DFT results

formula & space group & system & method & result \\
\hline
trigonal Ba1 Cd1 O2 & P3_121 & - & CAM-B3LYP & polycrystalline shear modulus in the Voigt-Reuss-Hill approximation 22.51 GPa; VRH-averaged elastic modulus E 61.59 GPa; elastic constant C11 115.6 GPa; elastic constant C12 73.12 GPa; elastic constant C13 56.33 GPa; elastic constant C33 103.8 GPa \\
cubic La3 O12 Sb5 & I-43m & - & r2SCAN meta-GGA & volume per atom 18 Å^3/atom \\
trigonal Ga1 Ir3 Sc2 & P-3m1 & - & r2SCAN meta-GGA & electric field gradient (EFG) V_zz at gallium nuclei -0.40 ×10²¹ V/m²; Ga quadrupolar asymmetry parameter η_Q 0.00; absolute value of the nuclear quadrupole coupling constant of gallium 1.64 MHz; highest NQR transition frequency for Ga 0.821 MHz \\
Cs2SrGeCl6 & Fm-3m & - & r2SCAN+rVV10 shifted to the HSE06 gap & photon energy hν at the 10 per micron onset of direct absorption 4.90 eV; direct optical absorption coefficient α at λ = 589 nm 0.00 per μm; maximum theoretical PV efficiency for a 0.5-micrometer-thick absorber (direct absorption only) 0.0 % \\
CaLa4Si3O13 & P63 & (10-12) surface & r2SCAN meta-GGA & surface formation energy 1.2 J/m² \\
AlSiAsSe & P3m1 & - & r2SCAN+rVV10 & lattice vibrational free energy at 50 K 44 meV per atom; lattice vibrational free energy at 100 K 40 meV per atom; lattice vibrational free energy at 200 K 25 meV per atom; lattice vibrational free energy at 298 K 0.0 meV per atom; lattice vibrational free energy at 600 K -116 meV per atom; lattice vibrational free energy at 1000 K -328 meV per atom \\
cubic As3 Ti4 & I-43d & - & r2SCAN meta-GGA & imaginary part of the dielectric constant due to interband transitions at 3 eV 11; imaginary part of the dielectric constant due to interband transitions at 5 eV 10 \\
monoclinic Ga3 In1 Pt2 Sc2 & Cm & - & r2SCAN meta-GGA & mean atoms-in-molecules (AIM) basin volume for Sc 11.7 Å^3; mean atoms-in-molecules (AIM) basin volume for Pt 24.9 Å^3; mean atoms-in-molecules (AIM) basin volume for In 20.8 Å^3; mean atoms-in-molecules (AIM) basin volume for Ga 16.1 Å^3 \\